First-principles data

Ti3AsSe3 in P63/m was studied in r2SCAN meta-GGA, where its volume of the conventional unit cell (14 atoms) equals 308.0 Å³.
fcc Ir in Fm-3m was studied in r2SCAN meta-GGA, where its unit cell volume equals 57.15 Å³ and its number of atoms in the cell equals 4.
monoclinic NbS2Br2 in C2/m, monoclinic was studied in optB86b-vdW, where its unit-cell volume equals 484.4 Å³ and its number of atoms in the cell equals 20.
orthorhombic ordered KTa0.5Nb0.5O3 in Imm2, orthorhombic was studied in DFT (PBEsol), where its unit-cell volume equals 254.7 Å³ and its number of atoms in the cell equals 20.
Within r2SCAN meta-GGA, Cs2TaNbO6 in R3m is found to have a volume of the conventional unit cell (hexagonal axes) of 452.7 Å³ and a number of formula units Z of 3.
Within r2SCAN+rVV10, orthorhombic PaO2I in Cmcm, orthorhombic is found to have a unit cell volume (Z = 4) of 377.0 Å³.
Within r2SCAN meta-GGA, orthorhombic Hf3TaN4 in Pmm2, orthorhombic is found to have a unit-cell volume of 90.55 Å³ and a number of atoms in the cell of 8.
Within HSE06+D3, orthorhombic Na3AuO2 in Ibam, orthorhombic is found to have a cell volume (24 atoms) of 329.0 Å³.